Crystal  Space group  Theory  Conventional cell volume [Å³]  Number of atoms in the cell
Cd4HgS3Te2  Cm  r²SCAN+D4  572.4  20